{"compound": "CaN₂", "space_group": "C2/c, #15", "method": "r2SCAN", "unit cell volume (12 atoms) [Å³]": 155.2, "volume per atom [Å³]": 12.93}
{"compound": "Ba₂Ge", "space_group": "Pnma, #62", "method": "PBE", "unit cell volume (12 atoms) [Å³]": 479.9}
{"compound": "Al₃CuLa", "space_group": "I4mm, #107", "method": "PET-OMat-S (machine-learned potential)", "unit cell volume [Å³]": 197.5, "number of formula units Z": 2}
{"compound": "SnSiO₄", "space_group": "C222₁, #20", "method": "MACE-MPA-0+D3(BJ) (machine-learned potential)", "unit cell volume (24 atoms) [Å³]": 382.9}
{"compound": "SrRu2SiP", "space_group": "I4mm", "method": "HISS", "unit cell volume [Å³]": 176.8, "number of atoms in the cell": 10}
{"compound": "cubic perovskite NbBaO₃", "method": "CHGNet 0.3.0 (machine-learned potential)", "unit cell volume (Z = 1) [Å³]": 71.61}
{"compound": "MoAs", "space_group": "P6̄m2, #187", "method": "PBEsol", "unit cell volume [Å³]": 31.60, "number of atoms in the cell": 2}
{"compound": "Ag2ZnSiS2Te2", "space_group": "Fmm2", "method": "r2SCAN", "unit cell volume [Å³]": 805.4, "number of formula units Z": 4}
{"compound": "SnCu₃", "space_group": "P6₃/mmc, #194", "method": "PBE", "unit cell volume [Å³]": 117.2, "number of atoms in the cell": 8}
{"compound": "Sn₂CuDy", "space_group": "Cmcm, #63", "method": "r2SCAN", "unit cell volume [Å³]": 361.3, "number of atoms in the cell": 16}
{"compound": "ZnCd₆Te₇", "space_group": "R3m, #160", "method": "Stillinger-Weber (force field)", "unit cell volume (hexagonal axes, Z = 3) [Å³]": 1389}
{"compound": "TiZr₃Ba₄O₁₂", "space_group": "Im3̄m, #229", "method": "r2SCAN", "unit cell volume [Å³]": 572.8, "number of formula units Z": 2}
{"compound": "Si₃Ge₅", "space_group": "R3m, #160", "method": "GFN1-xTB (tight binding)", "unit cell volume (hexagonal axes, 24 atoms) [Å³]": 560.5, "volume per atom [Å³]": 23.35}
{"compound": "Ga₂CrTi₂", "space_group": "P4/mbm, #127", "method": "PBEsol", "unit cell volume (10 atoms) [Å³]": 150.3}
{"compound": "NaGdZn6V16O48", "space_group": "P1", "method": "r2SCAN", "unit cell volume [Å³]": 813.6, "number of atoms in the cell": 72}
{"compound": "AgAlP2S6", "space_group": "C2", "method": "rev-vdW-DF2", "unit cell volume [Å³]": 406.4, "number of formula units Z": 2}